Rh3NdC (Pm-3m), (111) face, half a plane of C termination above NdRh3 by r²SCAN => surface energy σ 1.6 J m⁻²
AuYSi (P6_3mc), (11-20) face, 10.6 Å thick film by PET-OMAD-S (machine-learned potential) => surface energy σ 1.4 J m⁻²
Ni2CoMo2Si4 (P-3m1), (10-10) face, 6.5 Å thick film by PET-OMat-S (machine-learned potential) => surface energy σ 1.8 J m⁻²
MnLuSi (Pnma), (102) face by r²SCAN => surface energy σ 1.7 J m⁻²
Mn2Na4O5 (Fddd), (103) face by r²SCAN => surface energy σ 0.7 J m⁻²
GaAuTi6 (Pm-3), (110) face, half a plane of Ti termination above 2 Ti and AuGa by r²SCAN => surface energy σ 2.2 J m⁻²
Ca8Sr4Ba (C2/m), (110) face, 10.3 Å thick film by r²SCAN => surface energy σ 0.5 J m⁻²
Rh2LaB2N (I4/mmm), (100) face, 7.7 Å thick film by r²SCAN => surface energy σ 2.0 J m⁻²
Li2ZnAl2(CN2)5 (C222), (001) surface by r²SCAN (remark: may be polar) => surface energy σ 0.8 J m⁻²
Mo2AgAsS3 (Pm), (101) face by r2SCAN+rVV10 (remark: may be polar) => surface energy σ 0.9 J m⁻²
Al3Tl4Ge3O12F (P-43n), (221) face by r²SCAN (remark: perhaps lowered by a distortion) => surface energy σ 1.0 J m⁻²
Ag2SiO3 (Cmc2_1), (110) face by r²SCAN => surface energy σ 0.6 J m⁻²
HfMoSi (Pnma), (001) surface, ending in Hf over Si by r²SCAN => surface energy σ 2.6 J m⁻²
Ir2V2Ge9 (Imm2), (010) face by r²SCAN => surface energy σ 1.4 J m⁻²
Al4IrSr (Pmma), (102) face by r²SCAN => surface energy σ 1.2 J m⁻²
HfZrPd4In2 (P-6m2), (11-20) surface, 11.2 Å film by HSE (remark: doubtful: it includes the strain energy of another functional's geometry) => surface energy σ 1.5 J m⁻²
ordered InTe0.5Se0.5 (P-6m2), (10-13) face by r2SCAN+rVV10 => surface energy σ 0.5 J m⁻²
Be2ZnS3 (Fdd2), (100) face, S termination above ZnBe2S by r²SCAN => surface energy σ 0.6 J m⁻²
CsPrCuTe3 (Cmcm), (010) surface by r2SCAN+rVV10 => surface energy σ 0.3 J m⁻²
Sn3Ru2 (P-4c2), (001) face, half a plane of RuSn2 termination above Ru by r²SCAN => surface energy σ 1.6 J m⁻²
TlNaS (Pnma), (010) face by GGA-PBEsol => surface energy σ 0.2 J m⁻²
Ga4CdSrO8 (Imm2), (011) face by r²SCAN => surface energy σ 1.1 J m⁻²
ordered MgSe0.5S0.5 (P-4m2), (201) face by r²SCAN => surface energy σ 0.8 J m⁻²
InS (Pnnm), (100) surface by r²SCAN (remark: perhaps lowered by a distortion) => surface energy σ 0.5 J m⁻²